Computed values

Q: What does r2SCAN give for Rb2ZnTiO4 in I-4?
A: The volume of the unit cell (Z = 2) is 274.6 Å³.

Task: estimate the MACE-MPA-0 (machine-learned potential) result for NbMnGa in I4mm.
Answer: volume of the unit cell 87.61 Å³, number of formula units Z 2 and volume per atom 14.60 Å³

Task: estimate the PET-OMat-S (machine-learned potential) result for Li2FeCuO4 in I-4m2.
Answer: volume of the unit cell (16 atoms) 143.1 Å³

Task: estimate the r²SCAN+rVV10 result for Cs3UNp2Se6 in C2/m, monoclinic.
Answer: volume of the unit cell (24 atoms) 817.7 Å³ and volume per atom 34.07 Å³